Simulation summary

compound, symmetry, functional, result
(H3O)F, No. 62, r2SCAN+rVV10, conventional cell volume 145.0 Å³; number of atoms in the cell 20; volume per atom 7.250 Å³
Ba3In2P4, C2/c, r2SCAN, conventional cell volume 1095 Å³; number of formula units Z 4; volume per atom 30.41 Å³
KLiVF6, No. 149, CHGNet 0.3.0 (machine-learned potential), conventional cell volume (9 atoms) 126.6 Å³
ZnIn2Te4 (zinc indium telluride), No. 5, PBEsol, conventional cell volume 459.0 Å³; number of atoms in the cell 14
double perovskite MgBa2TeO6, -, r2SCAN, conventional cell volume (40 atoms) 538.9 Å³
Li4V3O8, No. 166, r2SCAN+U, "conventional cell volume (hexagonal axes, Z = 3) 405.4 Å³; volume per atom 9.010 Å³"
Hg4SSe3, Pmm2, PET-OMat-S+D3(BJ) (machine-learned potential), conventional cell volume 228.6 Å³; number of formula units Z 1
paraelectric lithium tantalate, -, MACE-MPA-0 (machine-learned potential), conventional cell volume (hexagonal axes) 328.5 Å³; number of formula units Z 6; volume per atom 10.95 Å³